r²SCAN predicts that Al2SiCN2 (space group Imm2) has a cell volume of 124.9 Å³ and a number of formula units Z of 2.
PET-OMAD-S (machine-learned potential) predicts that L12 LaPb3 has a cell volume (4 atoms) of 118.0 Å³.
PBEsol gives Au2Ge (space group I41/amd) a cell volume (12 atoms) of 228.9 Å³.
PW91 predicts that AuCdPb8 (space group C222, orthorhombic) has a cell volume (20 atoms) of 617.5 Å³ and a volume per atom of 30.88 Å³.
r²SCAN gives LaPtAl (space group P213, cubic) a cell volume (12 atoms) of 290.6 Å³ and a volume per atom of 24.22 Å³.
SevenNet-0 (machine-learned potential) gives ScAgSn (space group P-6m2, hexagonal) a cell volume (3 atoms) of 64.71 Å³ and a volume per atom of 21.57 Å³.
PET-OMat-S (machine-learned potential) predicts that beta-tantalum (space group P42/mnm, tetragonal) has a cell volume (30 atoms) of 558.6 Å³ and a volume per atom of 18.62 Å³.
r²SCAN predicts that Sr2InF7 (space group P21/c, monoclinic) has a cell volume of 557.2 Å³, a number of atoms in the cell of 40 and a volume per atom of 13.93 Å³.
PBEsol gives GeO2 (space group Pa-3) a cell volume (Z = 4) of 104.5 Å³.
GFN1-xTB (tight binding) gives GaAlP2 (space group R3m, rhombohedral) a cell volume (hexagonal axes, 48 atoms) of 1052 Å³.
LDA+U gives body-centered tetragonal zinc oxide a cell volume of 89.92 Å³ and a number of formula units Z of 4.
r²SCAN predicts that Rh6ZnGaSn4 (space group P6/mmm, hexagonal) has a cell volume (Z = 1) of 224.9 Å³.